Calculated properties

formula; space group; functional; cell volume [Å³]; number of formula units Z; volume per atom [Å³]
PbSe (lead(II) selenide); Cmcm, #63; rev-vdW-DF2; 229.6; 4; 28.70